Simulation summary

| Crystal | Symmetry | Method | Remark | Result |
|---|---|---|---|---|
| Hf3Ge2 | P4/mbm | GGA-PBEsol | - | unit cell volume 183.6 Å³; number of atoms in the cell 10 |
| BiAs5Se6Te3 | P3m1 | r²SCAN+D3(BJ) | - | unit cell volume 381.2 Å³; number of atoms in the cell 15 |
| ZrWTeO8 | C2 | r²SCAN | - | unit cell volume (Z = 4) 579.9 Å³ |
| TaNbTi2Si4 | Pmmm | PET-OMat-S (machine-learned potential) | - | unit cell volume (8 atoms) 123.6 Å³ |
| MgZnO2 | Pmn21 | DFT-LDA | - | unit cell volume 92.32 Å³; number of formula units Z 2 |
| IrPb6O | P-31m | HSE | - | unit cell volume 212.1 Å³; number of atoms in the cell 8 |
| Ga3LiSb2Se2 | P-4m2 | r²SCAN | - | unit cell volume 209.3 Å³; number of atoms in the cell 8 |
| W4S5Se3 | P3m1 | GFN1-xTB (tight binding) | doubtful: it relaxed to a cell whose proportions differ from the given one's by over 8% | unit cell volume (12 atoms) 211.5 Å³ |
| cotunnite-type MgH2 | - | GGA-PBEsol | - | unit cell volume 97.06 Å³; number of formula units Z 4 |
| cristobalite-type BPO4 | I-4 | GGA-PBEsol | - | unit cell volume 128.3 Å³; number of formula units Z 2; volume per atom 10.69 Å³ |
| PdCa2N2 | I4/mmm | GGA-PBEsol | - | unit cell volume (Z = 2) 154.2 Å³ |
| CoW | Pmma | BLYP | - | unit cell volume (Z = 2) 54.62 Å³; volume per atom 13.66 Å³ |
| In32P31F | P-43m | r²SCAN+rVV10 | - | unit cell volume 1623 Å³; number of formula units Z 1 |
| AgCu2AsSe4 | I-42m | PET-MAD-S 1.6 (machine-learned potential) | - | unit cell volume (16 atoms) 365.0 Å³ |
| YMn2S4 | P-1 | r²SCAN | - | unit cell volume (Z = 4) 607.9 Å³ |
| Ru4FeMnV2 | I4/mmm | r²SCAN | - | unit cell volume 213.0 Å³; number of atoms in the cell 16 |